DFT results

## WMoNb2 (space group Ama2)
r2SCAN results
unit cell volume: 273.7 Å³
number of formula units Z: 4

## PtLa2Ba (space group R-3m)
r2SCAN results
unit-cell volume (hexagonal axes): 503.1 Å³
number of formula units Z: 3

## AlB6N4Sb3 (space group Cm)
PBEsol results
unit cell volume: 337.6 Å³
number of atoms in the cell: 28

## Ga2Ru (space group P4/mmm)
LDA results
cell volume: 48.85 Å³
number of atoms in the cell: 3